crystal	symmetry	functional	result
La4FeCuCo2Ge8	Cm	HSE06	cell volume (Z = 2) 618.8 Å³
ZnSnP₂	P-4m2	LDA	cell volume 86.46 Å³; number of formula units Z 1
Zr₂SSe₂Te	Pm	rVV10	cell volume (6 atoms) 162.8 Å³
full-Heusler Fe₂TiSn	-	PBE	cell volume (16 atoms) 220.2 Å³
spinel CdCr2Se4	Fd-3m	SevenNet-l3i5 (machine-learned potential)	cell volume (56 atoms) 1289 Å³
KAuC₂	P4/mmm	LDA	cell volume (4 atoms) 86.26 Å³
KBaVO4	Pnma	r2SCAN	cell volume 475.4 Å³; number of atoms in the cell 28
Ni₅Al₃	Cmmm	PBEsol	cell volume 181.0 Å³; number of formula units Z 2; volume per atom 11.31 Å³
Ni₆OF₁₁	Amm2	r2SCAN+U	cell volume (36 atoms) 398.5 Å³
La₄CuIn₃	Pmm2	MACE-MPA-0 (machine-learned potential)	cell volume 249.9 Å³; number of atoms in the cell 8
RuBe8Ge3Si4P16	I-4	r2SCAN	cell volume 1088 Å³; number of formula units Z 2
Na₆OS₂	P-3m1	PBEsol	cell volume 165.2 Å³; number of formula units Z 1